monoclinic BiSc₂O₅ (P2₁/c) by PET-MAD, harmonic, at constant volume, on a structure that the potential relaxed and DFT didn't → harmonic heat capacity at 298 K by a learned potential 157.6 J/(mol K)
orthorhombic TaCrCo (Imma) by r2SCAN → hull distance 116 meV per atom, energy of cohesion 5.41 eV per atom, Fermi-level density of states 0.91 per eV per atom, bare electronic specific heat coefficient γ 6.45 mJ/(mol K²), density 12.19 g cm⁻³, ΔH_f (incl. SOC) -0.027 eV per atom
orthorhombic Gd₃Ni (Pnma) by r2SCAN → hull distance 6 meV per atom, energy of cohesion 4.34 eV per atom, Fermi-level density of states 1.01 per eV per atom, bare electronic specific heat coefficient γ 9.56 mJ/(mol K²), density 8.07 g cm⁻³
La2Cu3AuAs4 (P-4m2) by r2SCAN → hull distance 79 meV per atom, energy of cohesion 4.17 eV per atom, Fermi-level density of states 0.15 per eV per atom, bare electronic specific heat coefficient γ 3.5 mJ/(mol K²), density 8.32 g cm⁻³, ΔH_f (incl. SOC) -0.730 eV per atom
orthorhombic BiCdS₂Cl (Pnma) by r2SCAN → vib. entropy (50 K) 32.5 J/(mol K), vib. entropy (100 K) 77.5 J/(mol K), vib. entropy (200 K) 146.0 J/(mol K), vib. entropy (298 K) 192.0 J/(mol K), vib. entropy (600 K) 276.5 J/(mol K), vib. entropy (1000 K) 339.5 J/(mol K)
tetragonal CaIn (I4/mmm) by r2SCAN → vib. entropy (50 K) 13.0 J/(mol K), vib. entropy (100 K) 35.0 J/(mol K), vib. entropy (200 K) 65.2 J/(mol K), vib. entropy (298 K) 84.2 J/(mol K), vib. entropy (600 K) 118.6 J/(mol K), vib. entropy (1000 K) 143.8 J/(mol K)
tetragonal TaPd₁₂Ga₃ (P4/mmm) by r2SCAN → hull distance 29 meV per atom, energy of cohesion 4.60 eV per atom, Fermi-level density of states 0.53 per eV per atom, bare electronic specific heat coefficient γ 20.2 mJ/(mol K²), density 11.67 g cm⁻³, ΔH_f (incl. SOC) -0.494 eV per atom
K2TiRuC6 (Fm-3m), on the lattice of K2TiRuO6 by PBEsol+DMFT → γ 10.15 mJ/(mol K²)